Computed values

Within r2SCAN, GdAmV2O8 (space group I-4m2) is found to have an electron effective mass for density of states calculations of 24 m_0, an effective density of states in the conduction band at 300 K of 2.9e+21 cm⁻³, an energy separation to the next conduction band of the same spin of 0.57 eV, a hole mass of 31 m_0, a density-of-states mass m_d* for holes of 14 m_0 and an effective valence band density of states (300 K) of 1.3e+21 cm⁻³.

Within r2SCAN, AgGa₅Se₄S₄ (space group P4̄2m, tetragonal) is found to have an electron effective mass for density of states calculations of 0.22 m_0, an effective density of states in the conduction band at 300 K of 2.5e+18 cm⁻³, an energy separation between the two lowest conduction bands of 0.89 eV, a hole mass of 0.94 m_0, a density-of-states mass m_d* for holes of 3.2 m_0 and an effective valence band density of states (300 K) of 1.4e+20 cm⁻³.

Cs₂NpI₄Cl₂ (space group C2/m, monoclinic) was studied in r2SCAN+rVV10, where its electron effective mass for density of states calculations equals 11 m_0, its effective density of states in the conduction band at 300 K equals 9e+20 cm⁻³, its energy separation to the next conduction band of the same spin equals 0.00 eV, its hole mass equals 2.5 m_0, its density-of-states mass m_d* for holes equals 2.1 m_0 and its effective valence band density of states (300 K) equals 7.8e+19 cm⁻³.

rubidium tetrabromoaurate(III) (space group P2₁/c, monoclinic) was studied in r2SCAN+rVV10, where its electron effective mass for density of states calculations equals 7.8 m_0, its effective density of states in the conduction band at 300 K equals 5.5e+20 cm⁻³, its energy separation between the two lowest conduction bands equals 0.00 eV, its hole mass equals 4.9 m_0, its density-of-states mass m_d* for holes equals 9.0 m_0 and its effective valence band density of states (300 K) equals 6.7e+20 cm⁻³.

Within r2SCAN+rVV10, Cs₂CuHgBr₆ (space group I4/mmm, tetragonal) is found to have an electron effective mass for density of states calculations of 3.8 m_0, an effective density of states in the conduction band at 300 K of 1.8e+20 cm⁻³, an energy separation to the next conduction band of the same spin of 1.21 eV, a hole mass of 2.5 m_0, a density-of-states mass m_d* for holes of 3.7 m_0 and an effective valence band density of states (300 K) of 1.8e+20 cm⁻³.

Cs2PbO2 (space group P-1) was studied in r2SCAN+rVV10, where its electron effective mass for density of states calculations equals 0.90 m_0, its effective density of states in the conduction band at 300 K equals 2.1e+19 cm⁻³, its energy separation between the two lowest conduction bands equals 0.58 eV, its hole mass equals 2.6 m_0, its density-of-states mass m_d* for holes equals 3.2 m_0 and its effective valence band density of states (300 K) equals 1.5e+20 cm⁻³.

Within r2SCAN+rVV10, K₂PdBr₄Cl₂ (space group C2/m, monoclinic) is found to have an electron effective mass for density of states calculations of 1.1 m_0, an effective density of states in the conduction band at 300 K of 2.8e+19 cm⁻³, an energy separation between the two lowest conduction bands of 0.89 eV, a hole mass of 1.2 m_0, a density-of-states mass m_d* for holes of 2.2 m_0 and an effective valence band density of states (300 K) of 8.3e+19 cm⁻³.

Within r2SCAN+U, vanadium(IV) oxyfluoride (space group P1, triclinic) is found to have an electron effective mass for density of states calculations of 6.9 m_0, an effective density of states in the conduction band at 300 K of 4.6e+20 cm⁻³, an energy separation to the next conduction band of the same spin of 0.03 eV, an energy of the opposite-spin conduction band minimum above the CBM of 0.33 eV, a hole mass of 6.1 m_0 and a density-of-states mass m_d* for holes of 7.3 m_0.